DFT results

We ran r2SCAN+rVV10 shifted to the HSE06 gap on K2SrSnSe4 (space group I-42m) and found that its n(0) is 2.29, its high-frequency relative permittivity is 5.23, its 589 nm refractive index is 2.46, its Δn (long-wavelength limit) is 0.056, its refractive-index anisotropy at 589 nm is 0.062 and its Abbe value is 8.5. When Cs2AgBi (space group Cmcm) is calculated with r2SCAN shifted to the HSE06 gap+SOC, the n(0) is 2.78, the high-frequency relative permittivity is 7.75, the 589 nm refractive index is 3.73, the Δn (long-wavelength limit) is 0.479, the refractive-index anisotropy at 589 nm is 1.426 and the E_onset (direct absorption, α = 1/μm) is 1.62 eV. We ran r2SCAN shifted to the HSE06 gap on Zn2SnGeP4 (space group I-4) and found that its n(0) is 3.14, its high-frequency relative permittivity is 9.84, its 589 nm refractive index is 3.66, its Δn (long-wavelength limit) is 0.002, its refractive-index anisotropy at 589 nm is 0.016 and its E_onset (direct absorption, α = 1/μm) is 2.05 eV. When Rb3NbPo4 (space group I-43m) is calculated with r2SCAN shifted to the HSE06 gap+SOC, the n(0) is 2.68, the high-frequency relative permittivity is 7.16, the 589 nm refractive index is 2.62, the E_onset (direct absorption, α = 1/μm) is 1.00 eV, the theoretical absorption onset energy minus bandgap is 0.00 eV and the E_onset (direct absorption, α = 10/μm) is 1.70 eV. We ran r2SCAN+rVV10 shifted to the HSE06 gap on Zn2Sn2Sb3P (space group C2) and found that its n(0) is 3.81, its high-frequency relative permittivity is 14.5, its 589 nm refractive index is 4.24, its Δn (long-wavelength limit) is 0.320, its refractive-index anisotropy at 589 nm is 0.642 and its E_onset (direct absorption, α = 1/μm) is 0.77 eV. We ran r2SCAN+rVV10 shifted to the HSE06 gap on BaLaO2I (space group P21/m) and found that its n(0) is 1.93, its high-frequency relative permittivity is 3.74, its 589 nm refractive index is 1.98, its Δn (long-wavelength limit) is 0.060, its refractive-index anisotropy at 589 nm is 0.065 and its Abbe value is 30. When CaZnGeO4 (space group Cmcm) is calculated with r2SCAN shifted to the HSE06 gap, the n(0) is 1.78, the high-frequency relative permittivity is 3.19, the 589 nm refractive index is 1.81, the Δn (long-wavelength limit) is 0.064, the refractive-index anisotropy at 589 nm is 0.068 and the Abbe value is 41. We ran r2SCAN+rVV10 shifted to the HSE06 gap on C22H26Br2CuN2O4 (space group P-1) and found that its n(0) is 1.77, its high-frequency relative permittivity is 3.13, its 589 nm refractive index is 1.81, its Δn (long-wavelength limit) is 0.402, its refractive-index anisotropy at 589 nm is 0.460 and its Abbe value is 23. When CoC4O4·4H2O (space group C2/c) is calculated with r2SCAN+U+rVV10 shifted to the HSE06 gap, the n(0) is 1.74, the high-frequency relative permittivity is 3.03, the 589 nm refractive index is 1.80, the Δn (long-wavelength limit) is 0.364, the refractive-index anisotropy at 589 nm is 0.432 and the Abbe value is 16. We ran r2SCAN+U+rVV10 shifted to the HSE06 gap on Rb2VI4Cl2 (space group C2/m) and found that its n(0) is 2.24, its high-frequency relative permittivity is 5.03, its 589 nm refractive index is 1.89, its Δn (long-wavelength limit) is 0.096, its refractive-index anisotropy at 589 nm is 0.989 and its E_onset (direct absorption, α = 1/μm) is 1.52 eV. We ran r2SCAN+rVV10 shifted to the HSE06 gap on GaBrF (space group P-1) and found that its n(0) is 1.93, its high-frequency relative permittivity is 3.73, its 589 nm refractive index is 1.99, its Δn (long-wavelength limit) is 0.369, its refractive-index anisotropy at 589 nm is 0.432 and its Abbe value is 21. When RbCuBr2F (space group P21/m) is calculated with r2SCAN+rVV10 shifted to the HSE06 gap, the n(0) is 1.93, the high-frequency relative permittivity is 3.72, the 589 nm refractive index is 2.21, the Δn (long-wavelength limit) is 0.306, the refractive-index anisotropy at 589 nm is 0.786 and the E_onset (direct absorption, α = 1/μm) is 2.28 eV. When MnTiVSe4 (space group Cm) is calculated with r2SCAN shifted to the HSE06 gap, the n(0) is 3.77, the high-frequency relative permittivity is 14.2, the 589 nm refractive index is 3.25, the Δn (long-wavelength limit) is 0.463, the refractive-index anisotropy at 589 nm is 0.527 and the E_onset (direct absorption, α = 1/μm) is 1.04 eV. When C13H15ClN2O4 (space group P-1) is calculated with r2SCAN+rVV10 shifted to the HSE06 gap, the n(0) is 1.85, the high-frequency relative permittivity is 3.43, the 589 nm refractive index is 2.05, the Δn (long-wavelength limit) is 0.650, the refractive-index anisotropy at 589 nm is 1.062 and the E_onset (direct absorption, α = 1/μm) is 2.60 eV. We ran r2SCAN+rVV10 shifted to the HSE06 gap on AcCuCl4 (space group I41/a) and found that its n(0) is 1.88, its high-frequency relative permittivity is 3.52, its 589 nm refractive index is 1.91, its Δn (long-wavelength limit) is 0.016, its refractive-index anisotropy at 589 nm is 0.020 and its Abbe value is 34. We ran r2SCAN shifted to the HSE06 gap on CdGaIO6 (space group P-31c) and found that its n(0) is 1.91, its high-frequency relative permittivity is 3.66, its 589 nm refractive index is 1.95, its Δn (long-wavelength limit) is 0.043, its refractive-index anisotropy at 589 nm is 0.042 and its Abbe value is 34.